Simulation summary

r²SCAN predicts that ordered YMg0.8Zn0.2 (space group P4/mmm) has a resistivity times mean free path along worst axis of 21.7 ×10⁻¹⁶ Ω m² and a spin polarisation of current of 13 %.

r2SCAN with spin–orbit coupling predicts that p-type conduction in buetschliite (C2CaK2O6) has a highest power factor over relaxation time (300 K) of 9.1 ×10¹⁰ W/(m K² s), a highest power factor over relaxation time (600 K) of 23 ×10¹⁰ W/(m K² s) and a highest power factor over relaxation time (900 K) of 30 ×10¹⁰ W/(m K² s).

r2SCAN+rVV10 with HSE06 band edges predicts that a phosphorus monovacancy in AsPRb2Zn2 (space group P-6m2) (growth conditions giving the lowest defect formation energy) (remark: further charges may be stable) has a formation energy with Fermi level in mid gap of 2.15 eV.

r²SCAN predicts that NiPt2Ru3(11-20) surface (space group P3m1) (6.8 Å thick film) has a density of states within about 0.2 eV of the Fermi level of 1.386 states/eV per atom.